Calculated properties

When trigonal Ga<sub>6</sub>TeSe<sub>2</sub>S<sub>3</sub> (space group P3m1) (uniaxial strain ε = +1.5% along [1-100]) is calculated with r²SCAN+D3(BJ), the E(ε) − E(0) is 1.527 meV/atom and the σ (uniaxial, tension positive) is 1.481 GPa.
We ran PET-MAD-S 1.6+D3(BJ) (machine-learned potential) on Ga3AlBP5 (space group R3m) and found that its lowest optical phonon frequency at Γ (imaginary shown as negative) is 64.46 cm^-1.
We ran DFT-HSE06 on a fluorine–germanium defect pair (F<sub>i</sub>–Ge<sub>In</sub>) in bixbyite In<sub>2</sub>O<sub>3</sub> (remark: Ge_In–F_i can rearrange into a lower defect; F_i(+1) can rearrange into a lower defect; F_i can rearrange into a lower defect) and found that its E<sub>b</sub> (energy released on pairing) for Fermi level at the host's own trapped hole's level is 0.20 eV.
When tetragonal SnBeSb<sub>2</sub> (space group I-42d) (temperature: 900, bands: hse06, carriers: holes, doping: 19) is calculated with strained cells' stresses (r²SCAN+rVV10), the input longitudinal modulus for the AMSET calculation is 100 GPa.
We ran HISS on orthorhombic CuPtRhTi (space group Pmmm) (pressure: 6 GPa) and found that its calculated band gap E<sub>g</sub> is 0.0 eV.
When In4As3P (space group P-43m) is calculated with r²SCAN + SOC, the valence-band spin-orbit splitting Δ<sub>SO</sub> is 0.28 eV, the energy separation of the spin-split valence bands is 0.00 meV and the conduction-electron spin splitting is 0.00 meV.
We ran HSE06 + SOC on hole-type charge carriers in zircon-type VBiO<sub>4</sub> and found that its Seebeck coefficient at 900 K and a carrier concentration of 1e+18 cm⁻³ is 707 uV/K, its Seebeck coefficient at 900 K and a carrier concentration of 1e+19 cm⁻³ is 509 uV/K, its Seebeck coefficient at 900 K and a carrier concentration of 1e+20 cm⁻³ is 314 uV/K and its Seebeck coefficient at 900 K and a carrier concentration of 1e+21 cm⁻³ is 139 uV/K.
We ran DFT-r2SCAN on tetragonal In<sub>3</sub>La<sub>5</sub>O (space group I4/mcm) and found that its abs. cross section per particle volume (small sphere in water, 400–700 nm) is 26 μm²/μm³ and its abs. cross section per particle volume (small sphere in water, 700–1350 nm) is 6.2 μm²/μm³.